DFT results

Ti₄Sr₄O₁₁ (Pmm2) was studied in r²SCAN+U, where its magnetic polarization J equals 0.094 T and its P(E_F) equals 84 %.
Within r²SCAN and r²SCAN+rVV10, GaIn₂BiS₆ (P2₁/m) is found to have a highest polar longitudinal optical phonon frequency of 414 cm⁻¹.
Substitutional lithium on the calcium site in anti-K2NiF4-type Ca₄Sb₂O (site 4c at 0 0.5 0) was studied in r²SCAN+rVV10 with HSE06 band edges, where its (0/−) charge transition level above the VBM equals 0.01 eV and its (0/−) charge transition level below the CBM equals 1.53 eV.
Within r2SCAN, In₂MgSc₂ (P4/mbm) is found to have a Fermi-level density of states of 0.65 per eV per atom.
Within r²SCAN+rVV10 with HSE06 band edges, KAuO₂(011) on a NiF₂(110) substrate is found to have a valence band offset E_v(KAuO₂) − E_v(NiF₂) of 1.15 eV and a conduction band offset E_c(KAuO₂) − E_c(NiF₂) of -1.94 eV.
Within r²SCAN+rVV10 with HSE06 band edges, interstitial fluorine in Te₂O₃F₂ (P1̄) (in the growth that favours it most) is found to have a defect formation enthalpy with the Fermi energy at midgap of 1.23 eV.
Within r²SCAN with HSE06 band edges, substitutional titanium on the niobium site in NbCuS₃ (Pnma) (in the growth that favours it most) is found to have an energy of formation for net charge +1 with the electron chemical potential at the VBM of 0.84 eV, an energy of formation for net charge 0 with the electron chemical potential at the VBM of 0.75 eV and an energy of formation for net charge -1 with the electron chemical potential at the VBM of 0.79 eV.
Within r2SCAN, Pb₃GeSSe₃ (Cm) (remark: without LO-TO splitting) is found to have a top zone-centre optical mode of 200 cm⁻¹.
Au₂ZnI₄ (I4̄2m) was studied in HSE06, where its calculated E_g (direct) equals 2.07 eV, its calculated band gap including spin-orbit coupling equals 1.81 eV and its calculated lowest direct energy gap with spin–orbit effects equals 1.81 eV.
La2Cu3Ga4Al (P-4m2) was studied in r2SCAN, where its L* equals 77, its CIE a* equals 1, its yellowness (b*) equals 2 and its C* equals 2.
Within LDA, AlMnMo (I4mm) is found to have a N(E) within ~0.2 eV of E_F of 0.446 states/eV per atom and an average v_F of 3.541 10⁵ m/s.
Within r2SCAN, SiS2 (Pna21) (at 600 K) is found to have a κ_L ∥ a (within one 100 nm grain) of 2.6 W/m-K, a lattice thermal conductivity κ_L of an individual 100 nm crystallite along the b axis of 2.0 W/m-K and an intragrain lattice thermal conductivity along c for a grain size of 100 nm of 2.9 W/m-K.
Within vdW-DF3-opt2, AgMgSr (P4/nmm) is found to have an E_form of -0.27 eV per atom.
Within PBEsol, AuTlO₂ (R3̄m) is found to have a magnetic moment per atom of 0.00 μB per atom.
NiAs-type IrSn (P63/mmc) (+0.75% biaxial strain in the (11-20) plane) was studied in r2SCAN, where its cell length a equals 4.007 Å, its c equals 5.685 Å, its volumetric mass density equals 13.17 g cm⁻³, its nearest-neighbor distance averaged over all atoms equals 2.705 Å, its smallest first-neighbour distance of iridium equals 2.705 Å and its longest Ir bond length in the first coordination shell equals 2.842 Å. As measured, unstrained IrSn (B8_1, P63/mmc) has a = 3.98 Å.
Within r²SCAN with spin–orbit coupling, electron transport in Bi₂OSe₂ (P4/nmm) (remark: The undoped crystal's own electrons and holes change the coefficient by 10 μV/K or more up to 10¹⁹ per cm³ at 600 K and up to 10¹⁹ at 900 K, and the second set's often at heavier doping and lower temperature too. Those values hang on the gap, and on giving electrons and holes the same relaxation time. r2SCAN usually makes a gap too narrow. HSE06 gives these bands a gap of 0.48 eV) is found to have a S (600 K, doping 1e+18 cm⁻³) of -216 μV K⁻¹, a S (600 K, doping 1e+19 cm⁻³) of -299 μV K⁻¹, a S (600 K, doping 1e+20 cm⁻³) of -127 μV K⁻¹ and a S (600 K, doping 1e+21 cm⁻³) of -53 μV K⁻¹.